Calculated properties

| crystal | symmetry | method | conventional cell volume [Å³] | number of atoms in the cell |
|---|---|---|---|---|
| MgTe | Fm-3m | CHGNet 0.3.0+D3(BJ) (machine-learned potential) | 202.5 | 8 |